Computed values

Task: estimate the r2SCAN+U result for SrBiMnSbO6 [Pc].
Answer: electrons per atom (filled shells, Sb 5s) 0.7, band centre from the valence band top (filled shells, Sb 5s) -8.66 eV, electrons per atom (filled shells, Sb 5p) 1.1, band centre from the valence band top (filled shells, Sb 5p) -5.51 eV, electrons per atom (filled shells, O 2p) 5.1 and band centre from the valence band top (filled shells, O 2p) -3.20 eV

Task: estimate the DFT (r2SCAN) result for Zr2Se2S [C2/m].
Answer: electrons per atom (filled shells, Zr 4d) 2.9, electrons per atom (filled shells, Se 4p) 4.5, band centre from the Fermi level (filled shells, Se 4p) -4.15 eV, electrons per atom (filled shells, S 3p) 4.6 and band centre from the Fermi level (filled shells, S 3p) -4.57 eV

Q: What does DFT (r2SCAN) give for PtAgSb [F-43m]?
A: The electrons per atom (filled shells, Sb 5p) is 3.4 and the band centre from the Fermi level (filled shells, Sb 5p) is -3.87 eV.

Task: estimate the DFT (r2SCAN) result for Pb2ZrTiO6 [R3].
Answer: electrons per atom (filled shells, Ti 3d) 2.0, band centre from the valence band top (filled shells, Ti 3d) -3.24 eV, electrons per atom (filled shells, O 2p) 4.9 and band centre from the valence band top (filled shells, O 2p) -2.38 eV

Q: What does DFT (r2SCAN) give for Ta4Nb2Ga3C3 [C2/c]?
A: The electrons per atom (filled shells, Ga 4p) is 2.2, the band centre from the Fermi level (filled shells, Ga 4p) is -3.37 eV, the electrons per atom (filled shells, C 2p) is 3.2 and the band centre from the Fermi level (filled shells, C 2p) is -5.18 eV.

Q: What does DFT (r2SCAN) give for BaMgCr2O8 [P-3m1]?
A: The electrons per atom (filled shells, Ba 5p) is 5.9, the band centre from the valence band top (filled shells, Ba 5p) is -10.32 eV, the electrons per atom (filled shells, Cr 3d) is 3.9, the band centre from the valence band top (filled shells, Cr 3d) is -3.79 eV, the electrons per atom (filled shells, O 2p) is 4.8 and the band centre from the valence band top (filled shells, O 2p) is -2.23 eV.

Q: What does r2SCAN+U give for ZnFeF5 [P-1]?
A: The electrons per atom (filled shells, Zn 3d) is 9.9, the band centre from the valence band top (filled shells, Zn 3d) is -3.22 eV, the electrons per atom (filled shells, Fe 3d) is 5.5, the band centre from the valence band top (filled shells, Fe 3d) is -5.60 eV, the electrons per atom (filled shells, F 2p) is 5.7 and the band centre from the valence band top (filled shells, F 2p) is -2.80 eV.

Task: estimate the r2SCAN+rVV10 result for Na2InSbSe4 [P2/m].
Answer: electrons per atom (filled shells, In 5s) 1.0, band centre from the valence band top (filled shells, In 5s) -6.17 eV, electrons per atom (filled shells, In 5p) 1.6, electrons per atom (filled shells, Sb 5s) 2.0, band centre from the valence band top (filled shells, Sb 5s) -7.98 eV and electrons per atom (filled shells, Sb 5p) 2.3

Task: estimate the DFT (r2SCAN) result for Ni8Pt2Zn [C2/m].
Answer: electrons per atom (filled shells, Ni 3d) 8.8, band centre from the Fermi level (filled shells, Ni 3d) -2.08 eV, electrons per atom (filled shells, Pt 5d) 9.0, band centre from the Fermi level (filled shells, Pt 5d) -3.99 eV, electrons per atom (filled shells, Zn 3d) 10 and band centre from the Fermi level (filled shells, Zn 3d) -7.34 eV

Q: What does DFT (r2SCAN) give for SnPO4 [C2/m]?
A: The electrons per atom (filled shells, O 2p) is 5.0 and the band centre from the valence band top (filled shells, O 2p) is -3.44 eV.

Q: What does r2SCAN+U give for BiV5O10 [P1]?
A: The electrons per atom (filled shells, O 2p) is 4.9 and the band centre from the valence band top (filled shells, O 2p) is -4.68 eV.

Task: estimate the r2SCAN+rVV10 result for RbBaBiBr6 [P-31c].
Answer: electrons per atom (filled shells, Bi 6p) 2.0, electrons per atom (filled shells, Br 4p) 5.6 and band centre from the valence band top (filled shells, Br 4p) -1.02 eV